First-principles data

Crystal & Symmetry & Theory & Mean longitudinal polar phonon [meV] \\
\hline
Ba$_3$SrMg$_2$Te$_2$O$_{12}$ & R3m & r2SCAN & 57 \\
selenium monosulfide (SeS) & C2 & r2SCAN+rVV10 and r2SCAN & 21 \\
K$_2$SiP$_2$ & Ibam & r2SCAN+rVV10 and r2SCAN & 30 \\
potassium μ-oxo-bis(pentachlororuthenate(IV)) (K$_4$Ru$_2$OCl$_{10}$) & I4/mmm & r2SCAN+rVV10 and r2SCAN & 18 \\